Computed values

| Formula | Space group | Method | Result |
|---|---|---|---|
| Mo₃N₂ | I4/mmm, #139 | DFT-PBE | cell volume 112.7 Å³; number of formula units Z 2 |
| AuAlSiSe₄ | I4̄, #82 | DFT-HSE06 | conventional cell volume 340.3 Å³; number of atoms in the cell 14; volume per atom 24.31 Å³ |
| Na₂(OH)I | P2₁/m, #11 | DFT-PBE | volume of the unit cell 244.2 Å³; number of formula units Z 2 |
| sodium disilicate | I4/m, #87 | DFT-r2SCAN | unit cell volume 997.9 Å³; number of formula units Z 8 |
| Ba₂ZrTiO₆ | P4/mmm, #123 | DFT-r2SCAN | volume of the conventional unit cell (10 atoms) 138.5 Å³ |
| Sc2Co3Si | P63/mmc | DFT-PBE | conventional cell volume (Z = 2) 163.1 Å³ |
| HgSiCSe | R3m, #160 | PBE+D3(BJ) | unit cell volume (hexagonal axes) 240.4 Å³; number of formula units Z 3 |
| Cu₈Al₃ | C2/m, #12 | DFT-r2SCAN | unit-cell volume (Z = 2) 266.8 Å³; volume per atom 12.13 Å³ |